Computed values

According to HSE06+BSE, NaLuRuH6 [F-43m, cubic] (+2.25% shear strain between [110] and [001]) (remark: doubtful) has a binding energy of the first direct exciton of 0.532 eV and a 589 nm refractive index with excitonic contributions included of 2.470.

At the HSE06+BSE level, CsHTe [P21/m] shows a binding energy of the first direct exciton of 1.233 eV.

As measured, BaO (Fm-3m) has an exciton binding energy of 56 meV and a refractive index of 1.98 (at 589 nm, made by fusion). At the HSE06+BSE level, BaO [P4/nmm, tetragonal] shows a binding energy of the first direct exciton of 0.565 eV and a 589 nm refractive index with excitonic contributions included of 2.140.

Measurements on CO2 (cubic) at ambient pressure find a refractive index of 1.4 (at 589 nm, solid CO2). At the HSE06+BSE level, CO2 [Pbcn, orthorhombic] (at 3 GPa) shows a binding energy of the first direct exciton of 4.033 eV and a 589 nm refractive index with excitonic contributions included of 1.589.

According to HSE06+BSE, SrAl2B2O7 [R32, rhombohedral] (on the lattice of CaAl2B2O7) has a binding energy of the first direct exciton of 1.183 eV, a lowest dipole-allowed exciton energy of 5.452 eV and a 589 nm refractive index with excitonic contributions included of 1.640.

At the HSE06+BSE level, CaOF [C2/m] (+3.6% biaxial strain in the (001) plane, other dimensions held) shows a binding energy of the first direct exciton of 3.430 eV.

Measurements on MoS2 (2H, P63/mmc) find an exciton binding energy of 130 meV (B exciton (spin-orbit split valence band), approximate, transmission and reflectivity). At the HSE06+BSE level, MoS2 [P-6m2, hexagonal] shows a binding energy of the first direct exciton of 0.172 eV, a lowest dipole-allowed exciton energy of 2.076 eV and an onset of the high-absorption region (α ≥ 10/μm) of 1.985 eV.

At the HSE06+BSE level, SrSiH6 [R-3m, rhombohedral] shows a binding energy of the first direct exciton of 0.443 eV and a 589 nm refractive index with excitonic contributions included of 2.209.

At the HSE06+BSE level, Rb2TiF4Cl2 [C2/m, monoclinic] shows a binding energy of the first direct exciton of 2.615 eV and a lowest dipole-allowed exciton energy of 2.843 eV.

According to HSE06+BSE, ordered Sc0.25Al0.75N [Amm2, orthorhombic] (at 4 GPa) has a binding energy of the first direct exciton of 0.309 eV and a 589 nm refractive index with excitonic contributions included of 2.364.

As measured, TeO2 (P41212) has a refractive index of 2.26 (at 633 nm). According to HSE06+BSE, alpha-TeO2 has a binding energy of the first direct exciton of 0.471 eV, a R(589 nm) of 18.59 % and an index of refraction at 589 nm of 2.516.

Experiment gives Zn2TiO4 (Fd-3m) a refractive index of 2.17 (at 589 nm). At the HSE06+BSE level, Zn2TiO4 [C2/m, monoclinic] shows a binding energy of the first direct exciton of 0.640 eV, a lowest dipole-allowed exciton energy of 3.470 eV and a 589 nm refractive index with excitonic contributions included of 2.314.

At the HSE06+BSE level, MgLa2VO6 [R-3, rhombohedral] (remark: doubtful) shows a binding energy of the first direct exciton of 1.817 eV and a lowest dipole-allowed exciton energy of 2.529 eV.

At the HSE06+BSE level, RbKAgTiOF5 [Imm2] shows a binding energy of the first direct exciton of 2.129 eV and a lowest dipole-allowed exciton energy of 3.415 eV.

At the G0W0+BSE level, Sc2Si4O11 [P-1] shows a binding energy of the first direct exciton of 1.726 eV, a lowest dipole-allowed exciton energy of 6.333 eV and a 589 nm refractive index with excitonic contributions included of 1.620.

At the HSE06+BSE level, Li2ScO6I [R-3, rhombohedral] (at 8 GPa) shows a binding energy of the first direct exciton of 1.312 eV, a lowest dipole-allowed exciton energy of 4.492 eV and a 589 nm refractive index with excitonic contributions included of 2.066.

According to HSE06+BSE, CBrN [R3m] (on the lattice of CIN) has a binding energy of the first direct exciton of 3.387 eV, a lowest dipole-allowed exciton energy of 3.532 eV and a 589 nm refractive index with excitonic contributions included of 1.699.

According to HSE06+BSE, C3H9ClSn [P2_1/m, monoclinic] (at 2 GPa) has a binding energy of the first direct exciton of 1.393 eV, a lowest dipole-allowed exciton energy of 4.859 eV and a 589 nm refractive index with excitonic contributions included of 1.855.

According to HSE06+BSE, LuBiO3 [R3c] (remark: doubtful) has a binding energy of the first direct exciton of 0.501 eV, a lowest dipole-allowed exciton energy of 4.168 eV and a 589 nm refractive index with excitonic contributions included of 2.313.

At the HSE06+BSE level, Sr2ScBiO6 [I4/m, tetragonal] shows a binding energy of the first direct exciton of 0.553 eV and a 589 nm refractive index with excitonic contributions included of 2.165.